Within B3LYP, Y3Sc2InN6 (P2/m) is found to have a theoretical E_gap of 2.07 eV.
IrSb2 (P2_1/c) was studied in HSE06 + SOC, where its thermopower S (undoped, T = 600 K) equals 259 μV K⁻¹ and its thermopower S (undoped, T = 900 K) equals 161 μV K⁻¹.
Within r²SCAN+rVV10, ZnB2Se4 (Pban) is found to have a theoretical E_gap of 1.91 eV.
LiEuH3 (Pm-3m) was studied in r2SCAN, where its mean Bader atomic volume of lithium equals 3.0 Å^3, its mean Bader atomic volume of europium equals 19.4 Å^3 and its mean Bader atomic volume of hydrogen equals 9.7 Å^3.